Calculated properties

SevenNet-l3i5 (machine-learned potential) run on IrNiCu4 (P4/mmm) finished: volume of the conventional unit cell (Z = 1) = 73.33 Å³
PET-OMAD-S (machine-learned potential) run on monoclinic SrCa2Ag2Zn (C2/m, no. 12) finished: unit-cell volume = 609.3 Å³, number of formula units Z = 4, volume per atom = 25.39 Å³